First-principles data

| Formula | Space group | Theory | Result |
|---|---|---|---|
| Ni2IrSn4 | #12 | r²SCAN | cell volume 260.0 Å³; number of atoms in the cell 14 |
| Li47N11Te7 | #8 | r²SCAN | unit cell volume 1661 Å³; number of formula units Z 2; volume per atom 12.78 Å³ |
| Sr3Sc2Ag2O5Se2 | #139 | r²SCAN | volume of the unit cell 478.5 Å³; number of formula units Z 2 |
| BeCN2 | I-42d | r²SCAN | unit cell volume 301.9 Å³; number of formula units Z 8 |
| In2GaAs3 | #156 | SevenNet-l3i5 (machine-learned potential) | cell volume V (Z = 1) 166.3 Å³ |
| FeCo3Pd3 | #44 | GGA-PBEsol | volume of the unit cell (Z = 2) 175.0 Å³ |
| Y2Cu3Au | Imm2 | r²SCAN | cell volume 234.5 Å³; number of formula units Z 2 |
| ScTaRuIn | P4mm | SCAN | volume of the unit cell (4 atoms) 73.45 Å³ |